First-principles data

- Sc$_{3}$SiS$_{2}$ in Immm, spin-orbit: if heavy: r2SCAN phonon-limited resistivity at 300 K along the best direction in r2SCAN, with any correction for spin-orbit coupling 15.46 μΩ cm, ratio of the highest to the lowest resistivity by direction in r2SCAN, with any correction for spin-orbit coupling 1.20, phonon-limited resistivity at 77 K by Ziman's formula in r2SCAN, with any correction for spin-orbit coupling 1.55 μΩ cm, rise of the phonon-limited resistivity with temperature at 300 K in r2SCAN, with any correction for spin-orbit coupling 0.401 % per K, Drude lifetime of the electrons at 300 K in r2SCAN, with any correction for spin-orbit coupling 16.2 fs, plasma energy in r2SCAN 4.18 eV
- Li$_{6}$Mg in R$\bar{3}$: r2SCAN phonon-limited resistivity at 300 K along the best direction in r2SCAN, with any correction for spin-orbit coupling 14.08 μΩ cm